Compound & Space group & Functional & Remark & Result \\
\hline
Ta2MoAu & Fm-3m & r2SCAN & - & conventional cell volume (Z = 4) 274.9 Å³; volume per atom 17.18 Å³ \\
LaNF & C2/m & r2SCAN & - & conventional cell volume 182.9 Å³; number of atoms in the cell 12; volume per atom 15.24 Å³ \\
Fe3Co3Pt2Ni2 & Pm & EAM (force field) & doubtful: it relaxed to a cell whose proportions differ from the given one's by over 8% & conventional cell volume (Z = 1) 114.7 Å³ \\
Y11RhF36 & P1 & r2SCAN & - & conventional cell volume (Z = 1) 553.0 Å³ \\
rutile molybdenum dioxide & - & MACE-MPA-0 (machine-learned potential) & - & conventional cell volume 73.18 Å³; number of atoms in the cell 6; volume per atom 12.20 Å³ \\
Nb3Si5As & C2 & HISS & - & conventional cell volume (Z = 2) 260.7 Å³ \\
MnGa3As4 & I-42m & r2SCAN & - & conventional cell volume (16 atoms) 367.4 Å³; volume per atom 22.96 Å³ \\
SnS2 & Pbcn & HSE06 & - & conventional cell volume (Z = 4) 265.9 Å³ \\